{"formula": "stannic iodide", "sg": "No. 215", "xc": "r2SCAN+rVV10", "mean Bader charge (Sn) [e]": 1.29, "mean Bader charge (I) [e]": -0.32}
{"formula": "TmBN2", "sg": "No. 166", "xc": "r2SCAN", "remark": "4f moments left out", "net magnetic moment [μB/atom]": 0.00}
{"formula": "ZrRhCu2 (213) surface", "sg": "No. 139", "xc": "r2SCAN+rVV10", "work function [eV]": 3.99}
{"formula": "Ti2Ta4Si3C3", "sg": "No. 15", "xc": "r2SCAN", "calculated band gap with spin-orbit coupling [eV]": 0.00}
{"formula": "Ti7TaC8", "sg": "No. 225", "xc": "r2SCAN", "remark": "metallic, and in good metals electrons carry most of the heat", "electronic thermal conductivity by Wiedemann Franz at 300 K [W/(m K)]": 55, "bulk over shear modulus": 1.33, "longitudinal sound speed [km/s]": 9.41, "transverse sound speed [km/s]": 5.77, "mean sound speed [km/s]": 6.37, "Debye temperature [K]": 873, "minimum lattice thermal conductivity [W/(m K)]": 2.5}
{"formula": "CuGeON", "sg": "No. 26", "xc": "r2SCAN", "electron density of states mass [m_e]": 0.53, "effective density of conduction states at 300 K [per cm³]": 9.7e+18, "distance to the next conduction band [eV]": 1.03, "hole mass [m_e]": 1.2, "hole density of states mass [m_e]": 2.1, "effective density of valence states at 300 K [per cm³]": 7.9e+19}
{"formula": "InGa2AlP4", "sg": "P-4m2", "xc": "r2SCAN", "density [g/cm³]": 3.894, "mean distance to the nearest neighbour [Å]": 2.392, "lattice constant a [Å]": 3.932, "lattice constant c [Å]": 11.17, "mean distance from the P site to its 4 nearest neighbours [Å]": 2.413}
{"formula": "C5H6ClCrNO3", "sg": "No. 9", "xc": "r2SCAN+rVV10", "mean Bader charge (N) [e]": -1.36, "mean Bader charge (H) [e]": 0.21, "mean Bader charge (Cr) [e]": 2.09, "mean Bader charge (C) [e]": 0.20, "mean Bader charge (O) [e]": -0.81, "mean Bader charge (Cl) [e]": -0.54}